Calculated properties

crystal  symmetry  theory  result
PtFe4Ta  F-43m  DFT (r2SCAN)  Ta 5d orbital occupancy per atom 4.1; DOS-weighted average of E − EF over occupied Ta 5d states -2.85 eV; Fe 3d orbital occupancy per atom 6.8; DOS-weighted average of E − EF over occupied Fe 3d states -2.62 eV; Pt 5d orbital occupancy per atom 8.9; DOS-weighted average of E − EF over occupied Pt 5d states -3.91 eV
RbPbCuF6  Imma  r2SCAN+U  Rb 4p orbital occupancy per atom 6.0; Rb 4p-band center vs. VBM (occupied states) -8.27 eV; Pb 6s orbital occupancy per atom 1.9; Pb 6s-band center vs. VBM (occupied states) -4.59 eV; Pb 6p orbital occupancy per atom 0.6; Pb 6p-band center vs. VBM (occupied states) -3.46 eV